- Ca$_5$Zn$_2$Sb (space group I4/mcm): r2SCAN meta-GGA net spin moment (with spin-orbit coupling) 1.45 μB per formula unit
- Ta$_2$V$_{11}$ (space group R-3m): r2SCAN meta-GGA net spin moment (with spin-orbit coupling) 0.27 μB per formula unit
- Sc$_6$AgTe$_2$ (space group P-62m): r2SCAN meta-GGA net spin moment (with spin-orbit coupling) 0.11 μB per formula unit
- MgZr$_5$Sn$_3$ (space group P6$_3$/mcm): r2SCAN meta-GGA net spin moment (with spin-orbit coupling) 0.52 μB per formula unit
- Ba4SrU3O12 (space group C2): r²SCAN+U net spin moment (with spin-orbit coupling) 3.78 μB per formula unit
- VSiTe (space group P4/nmm): r²SCAN+rVV10 net spin moment (with spin-orbit coupling) 0.17 μB per formula unit
- Ta$_3$Fe$_8$Al (space group P3m1): r2SCAN meta-GGA net spin moment (with spin-orbit coupling) 15.74 μB per formula unit
- Ba4AgAsI2 (space group P2/m): r²SCAN+rVV10 net spin moment (with spin-orbit coupling) 1.29 μB per formula unit
- Y12Ni6Au (space group Im-3): r2SCAN meta-GGA net spin moment (with spin-orbit coupling) 2.65 μB per formula unit
- V5Cr4Ir (space group P4/mmm): r2SCAN meta-GGA net spin moment (with spin-orbit coupling) 1.31 μB per formula unit
- Ba$_2$ZnSnN (space group P2$_1$/m): r²SCAN+rVV10 net spin moment (with spin-orbit coupling) 0.12 μB per formula unit
- Y$_4$AuC$_2$Bi (space group P-6m2): r2SCAN meta-GGA net spin moment (with spin-orbit coupling) 0.74 μB per formula unit
- K$_3$U$_2$ZrO$_9$ (space group P3m1): r²SCAN+U net spin moment (with spin-orbit coupling) 0.94 μB per formula unit
- Sc$_6$AlSb$_2$ (space group P-62m): r2SCAN meta-GGA net spin moment (with spin-orbit coupling) 5.75 μB per formula unit
- BiMg2HfO6 (space group R3): r2SCAN meta-GGA net spin moment (with spin-orbit coupling) 1.00 μB per formula unit
- ScTi$_2$Ir$_2$ (space group Cmcm): r2SCAN meta-GGA net spin moment (with spin-orbit coupling) 0.40 μB per formula unit
- HfNi$_{12}$Al$_3$ (space group P4/mmm): r2SCAN meta-GGA net spin moment (with spin-orbit coupling) 2.24 μB per formula unit
- RaSr$_3$Pd$_2$O$_4$F$_4$ (space group P4mm): r2SCAN meta-GGA net spin moment (with spin-orbit coupling) 0.17 μB per formula unit
- Cs2TlPu3O12 (space group C2/m): r²SCAN+U net spin moment (with spin-orbit coupling) 4.64 μB per formula unit
- Sr$_4$AgAu (space group P4/mmm): r2SCAN meta-GGA net spin moment (with spin-orbit coupling) 0.13 μB per formula unit
- ZrNbTe$_4$ (space group P2/m): r²SCAN+rVV10 net spin moment (with spin-orbit coupling) 0.05 μB per formula unit
- Bi$_5$S$_8$ (space group F-43m): r²SCAN+rVV10 net spin moment (with spin-orbit coupling) 0.94 μB per formula unit
- Y6PdBi2 (space group P-62m): r²SCAN+rVV10 net spin moment (with spin-orbit coupling) 4.58 μB per formula unit
- HfTi$_6$Sn (space group Amm2): r2SCAN meta-GGA net spin moment (with spin-orbit coupling) 4.38 μB per formula unit